BLYP gives a (11-20) slab of hafnium vanadium carbide (HfV3C4) (space group R-3m) (4.5 Å thick) a WF of 3.54 eV. r²SCAN gives Ba2Ni5Ge3 (space group Ibam) a 5p orbital population per Ba atom (occupied states) of 6.0, an occupied Ba 5p band center relative to the Fermi level of -14.00 eV, a 3d orbital population per Ni atom (occupied states) of 9.0, an occupied Ni 3d band center relative to the Fermi level of -1.76 eV, a 4s orbital population per Ge atom (occupied states) of 1.5 and an occupied Ge 4s band center relative to the Fermi level of -9.16 eV. r²SCAN+rVV10 predicts that B5AsP4 (110) (space group C222_1) has a γ_surf of 2.32 J/m². r²SCAN with the gap of HSE06, with independent particles gives strontium magnesium zinc nitride (SrMgZnN2) (space group P3m1) a k_film(193 nm) of 1.22 and a refractive index n of the film at 193 nm of 2.24. r²SCAN gives yttrium platinum selenide (Y3PtSe2) (space group Fddd) a plasma frequency of 1.84 eV, a v_F,rms of 2.62 ×10⁵ m/s, a product of resistivity and mean free path of 39.8 ×10⁻¹⁶ Ω m², a minimum plasma frequency of 1.66 eV, a maximum plasma frequency of 2.09 eV and a resistivity scaling figure of merit ρλ for the best axis of 32.3 ×10⁻¹⁶ Ω m². phonons at Γ and the response to a field (r²SCAN+rVV10) gives Na3P (sodium phosphide) (space group P6_3/mmc) a static dielectric constant used in AMSET of 12.0 and an effective energy of the polar optical phonons of 30 meV. r²SCAN predicts that intermetallic ScTaRu2 (space group P4/mmm) has a colour parameter L* of 78, an a* coordinate in CIELAB color space of -1, a b* (CIELAB color) of 2 and a CIELAB chroma C* of 2. r²SCAN+U gives potassium sodium neptunium oxide (K3NaNp2O6) (space group C2/c) a theoretical band gap E_g of 1.96 eV. r²SCAN+rVV10 gives cubic LaZn(111) deposited on hexagonal Ta4AlC3(0001) a work of separation of 3.19 J/m², a shortest interatomic distance across the interface of 2.77 Å and a work function of LaZn minus that of Ta4AlC3 of -1.55 eV. r²SCAN gives a neutral C vacancy (site 4 of 6) in Hf7TaC6N2 (space group Cm) (48-atom cell) an avg. 1NN radial relaxation around the defect (+ outward, − inward) of 0.119 Å and a maximum atomic displacement in the host lattice of 0.161 Å. r²SCAN+U predicts that Ba4MnSn3O12 (space group Im-3m) has an average Bader volume of Ba of 21.0 Å³, an average Bader volume of Mn of 7.1 Å³, an average Bader volume of Sn of 9.5 Å³ and an average Bader volume of O of 12.6 Å³. r²SCAN predicts that intermetallic Hf2TiIr2In3 (010) (space group Amm2) (terminated by half a plane of TiIn over In) has a WF of 4.30 eV. r²SCAN gives intermetallic Sr2RhZn5 (space group I4mm) a bandwidth of hyperbolic dispersion of 0.00 eV and an average interband ε₂ between 800 and 2500 nm of 35. r²SCAN gives intermetallic Sc3AgAl2 (space group P4/mmm) a Fermi-level density of states of 0.67 per eV per atom. r²SCAN gives V3Co3Pt2 (space group Pmmm) a colour parameter L* of 83, an a* coordinate in CIELAB color space of -1, a b* (CIELAB color) of -2 and a CIELAB chroma C* of 2. r²SCAN predicts that intermetallic MoPd (space group Pmma) has an elastic constant C44 of 64.4 GPa, an elastic constant C55 of 103 GPa and an elastic constant C66 of 74.0 GPa. GGA-PBEsol predicts that iron cobalt silicide (FeCo2Si) (space group P4/mmm) has a B_0 of 228 GPa. r²SCAN gives VCu3SeS3 (space group R3m) (300 K) a cubic-to-harmonic force ratio in percent at classical thermal displacements of 19, a % of heat-carrying phonon scattering from 4ph processes of 13 and a percent of lattice heat conduction due to interband phonon tunneling of 1. r²SCAN + SOC predicts that mobile electrons in Ba4TeSe3 (space group Pmmm) has a thermoelectric power (TEP) at 600 K with doping of 1e+18 per cubic centimetre of -587 μV/K, a thermoelectric power (TEP) at 600 K with doping of 1e+19 per cubic centimetre of -389 μV/K, a thermoelectric power (TEP) at 600 K with doping of 1e+20 per cubic centimetre of -200 μV/K and a thermoelectric power (TEP) at 600 K with doping of 1e+21 per cubic centimetre of -62 μV/K. r²SCAN predicts that copper titanium tantalum oxide (Cu3Ti2Ta2O12) (space group C2/m) has an elastic constant C44 of 91.2 GPa, an elastic constant C55 of 160 GPa, an elastic constant C66 of 90.3 GPa, an elastic constant C15 of 1.7 GPa, an elastic constant C25 of 0.3 GPa and an elastic constant C35 of -3.3 GPa. r²SCAN predicts that La2Ti3O9 (space group P21) has a theoretical direct band gap of 3.21 eV. r²SCAN+rVV10 predicts that ReTe2 (rhenium ditelluride) (space group P-1) has a formation energy of -0.11 eV per atom. HSE gives K3InI6O18 (space group P-1) a theoretical band gap E_g of 4.68 eV. r²SCAN predicts that the 119Sn Mössbauer spectrum of intermetallic Ru2NbSn (space group I4/mmm) has a Sn Mössbauer shift δ (w.r.t. CaSnO3 or SnO2) of 1.25 mm/s, a quadrupolar splitting for Sn of -0.19 mm/s, a V_zz at the Sn nucleus of 2.24 ×10²¹ V/m² and an asymmetry parameter of the electric field gradient at Sn of 0.00.